Computed values

crystal; space group; case; method; remark; result
ZnTe; P63mc; interstitial Zn; r2SCAN+rVV10 with HSE06 band edges; further charges may be stable; full width at half maximum of the emission band at 300 K for electron capture at charge +1 0.21 eV
Rb2NaHoF6; I4/m; Mg on Na's site; r2SCAN with HSE06 band edges; further charges may be stable; full width at half maximum of the emission band at 300 K for hole capture at charge 0 0.74 eV
double perovskite Ba₂YSbO₆; -; Y(Sb) center; r2SCAN with HSE06 band edges; -; full width at half maximum of the emission band at 300 K for electron capture at charge -1 0.65 eV
benitoite-type KMgP₃O₉; -; V(K) center; r2SCAN with HSE06 band edges; further charges may be stable; full width at half maximum of the emission band at 300 K for electron capture at charge 0 0.88 eV
hexagonal GaN; -; Ni(Ga) center; HSE06 hybrid DFT; -; full width at half maximum of the emission band at 300 K for hole capture at charge -1 0.47 eV
triclinic Bi₂₅GaO₃₉; P1, #1; Ni(Ga) center; r2SCAN with HSE06 band edges; -; full width at half maximum of the emission band at 300 K for hole capture at charge -1 0.57 eV
trigonal Mg₂Ga₂SeS₄; P3̄m1, #164; Fe(Mg) center; r2SCAN+rVV10 with HSE06 band edges; -; full width at half maximum of the emission band at 300 K for electron capture at charge +1 0.32 eV
tetragonal MgAl₂SiN₄; I4̄2m, #121; Ni(Mg) center; r2SCAN with HSE06 band edges; -; full width at half maximum of the emission band at 300 K for electron capture at charge +1 0.55 eV
rhombohedral Mg₃TeO₆; R3̄, #148; Mgᵢ center; r2SCAN with HSE06 band edges; further charges may be stable; full width at half maximum of the emission band at 300 K for hole capture at charge +1 0.81 eV
tetragonal RbNaS; P4/nmm, #129; V(S) center; r2SCAN+rVV10 with HSE06 band edges; further charges may be stable; full width at half maximum of the emission band at 300 K for electron capture at charge +2 0.42 eV
tetragonal Ca₄Bi₂O; I4/mmm, #139; V(O) center; r2SCAN+rVV10 with HSE06 band edges; further charges may be stable; full width at half maximum of the emission band at 300 K for hole capture at charge 0 0.28 eV
chalcopyrite MgGeSb₂; -; Sb(Ge) center; r2SCAN+rVV10 with HSE06 band edges; -; full width at half maximum of the emission band at 300 K for hole capture at charge 0 0.19 eV
triclinic La₂Si₂O₇; P1, #1; As(Si) center, position 1a, x/a = 0.46, y/b = 0.87, z/c = 0.05; r2SCAN with HSE06 band edges; -; full width at half maximum of the emission band at 300 K for hole capture at charge -3 0.70 eV
orthorhombic ordered Cd₀.₂₅Zn₀.₇₅Se; Amm2, #38; Seᵢ center; r2SCAN+rVV10 with HSE06 band edges; -; full width at half maximum of the emission band at 300 K for electron capture at charge +1 0.31 eV
Ca5Ge3O11; P-1; O vacancy, site 2i at 0.29 0.99 0.1; r2SCAN with HSE06 band edges; further charges may be stable; full width at half maximum of the emission band at 300 K for electron capture at charge +1 0.71 eV
orthorhombic Cs₂SO₄; Pnma, #62; Ba(Cs) center, Wyck. 4c, x/a = 0.01, y/b = 0.25, z/c = 0.2; r2SCAN with HSE06 band edges; further charges may be stable; full width at half maximum of the emission band at 300 K for hole capture at charge 0 1.19 eV
YScO3; Ibca; Mg on Sc's site, site 8b at 0.25 0.25 0.25; r2SCAN with HSE06 band edges; -; full width at half maximum of the emission band at 300 K for electron capture at charge 0 0.67 eV
Rb2Mg5As4; Cmcm; interstitial As; r2SCAN+rVV10 with HSE06 band edges; -; full width at half maximum of the emission band at 300 K for electron capture at charge 0 0.33 eV
Li2GeO3; Cmc21; Li vacancy; r2SCAN with HSE06 band edges; further charges may be stable; full width at half maximum of the emission band at 300 K for electron capture at charge 0 0.71 eV
monoclinic Sr₂VN₃; C2/c, #15; S(N) center, 8f (0.22, 0.34, 0.37); r2SCAN with HSE06 band edges; further charges may be stable; full width at half maximum of the emission band at 300 K for hole capture at charge 0 0.46 eV
trigonal In₂TeO₆; P321, #150; Cr(In) center, Wyckoff 3f, x = 0.71, y = 0, z = 0.5; r2SCAN with HSE06 band edges; further charges may be stable; full width at half maximum of the emission band at 300 K for hole capture at charge 0 0.55 eV
monoclinic ZrGe₂O₆; C2/c, #15; Ge(Zr) center; r2SCAN with HSE06 band edges; -; full width at half maximum of the emission band at 300 K for hole capture at charge -2 0.72 eV
CrVO4-type InPO₄; -; Zn(In) center; r2SCAN with HSE06 band edges; further charges may be stable; full width at half maximum of the emission band at 300 K for electron capture at charge 0 0.86 eV
cubic ZrOS; -; V(S) center; r2SCAN with HSE06 band edges; further charges may be stable; full width at half maximum of the emission band at 300 K for hole capture at charge +1 0.48 eV